First-principles data

Q: What does DFT-r2SCAN give for PtSeS in No. 156 (remark: doubtful: it includes the strain energy of another functional's geometry)?
A: The PtS2–PtSe2 mixing energy (P-3m1 endmembers as reference) is 12.68 meV per atom.